tetragonal AgGaTe2 (silver gallium telluride) (I-42d), n-type carriers by r²SCAN + spin-orbit coupling (remark: The undoped crystal's own electrons and holes change the coefficient by 10 μV/K or more up to 10¹⁸ per cm³ at 900 K, and the second set's often at heavier doping and lower temperature too. Those values hang on the gap, and on giving electrons and holes the same relaxation time. r2SCAN usually makes a gap too narrow. HSE06 gives these bands a gap of 1.05 eV) => Seebeck coefficient at 300 K and a carrier concentration of 1e+18 cm⁻³ -179 μV/K, Seebeck coefficient at 300 K and a carrier concentration of 1e+19 cm⁻³ -59 μV/K, Seebeck coefficient at 300 K and a carrier concentration of 1e+20 cm⁻³ -31 μV/K
monoclinic GaInLa2O6 (P2_1/c) by r2SCAN => energy above hull (E_hull) 24 meV/atom, crystal binding energy relative to isolated atoms 5.88 eV atom⁻¹, crystallographic density Dx 7.15 g/cm³